Computed values

Within DFT-r2SCAN, a dilute O dopant in Hf3Al3C5 (P6_3/mmc) is found to have an enthalpy of solution of O substituting for C of -3.68 eV, a heat of solution of oxygen on the carbon sublattice at the solubility limit of 1.81 eV and a ΔV per O-for-C substitution of -0.8 Å^3.